Simulation summary

According to r²SCAN+rVV10, NiSe (C2/m) has a highest magnetic moment on any atom of 0.72 μB, a μ_0M_s of 0.00 T, a magnitude of the spin polarization at the Fermi level of 0.00 % and a min(E_non-FM) − E_FM of -9.2 meV per magnetic atom.
At the r²SCAN+U level, K2NiO2 (I4/mmm) shows a highest magnetic moment on any atom of 1.36 μB, a μ_0M_s of 0.00 T and a min(E_non-FM) − E_FM of -6 meV per magnetic atom.
At the HSE06 hybrid DFT level, Ca2Mg3CdNiS7 (R3m) (remark: the magnetic order is undecided) shows a highest magnetic moment on any atom of 1.61 μB, a μ_0M_s of 0.09 T and a min(E_non-FM) − E_FM of 0.0 meV per magnetic atom.
According to r²SCAN+rVV10, Mn2VS4 (C2/m) (remark: the magnetic order is undecided) has a highest magnetic moment on any atom of 4.12 μB, a μ_0M_s of 0.31 T, a magnitude of the spin polarization at the Fermi level of 2 % and a min(E_non-FM) − E_FM of -38 meV per magnetic atom.
At the r2SCAN meta-GGA level, WMn3B4 (Pm) shows a highest magnetic moment on any atom of 2.54 μB, a μ_0M_s of 1.15 T, a magnitude of the spin polarization at the Fermi level of 9 % and a min(E_non-FM) − E_FM of 75 meV per magnetic atom.
At the r2SCAN meta-GGA level, Cu2WO6 (P-1) shows a highest magnetic moment on any atom of 0.59 μB and a μ_0M_s of 0.05 T.
At the r2SCAN meta-GGA level, Cr3Ni3Pd (I4/mmm) (remark: the magnetic order is undecided) shows a highest magnetic moment on any atom of 2.92 μB, a μ_0M_s of 0.11 T, a magnitude of the spin polarization at the Fermi level of 20 % and a min(E_non-FM) − E_FM of -255 meV per magnetic atom.
At the DFT (PBEsol) level, Ba8Sr7Bi8In8IrO48 (P1) (remark: the magnetic order is undecided) shows a highest magnetic moment on any atom of 0.82 μB, a μ_0M_s of 0.02 T, a magnitude of the spin polarization at the Fermi level of 16 % and a min(E_non-FM) − E_FM of 0.0 meV per magnetic atom.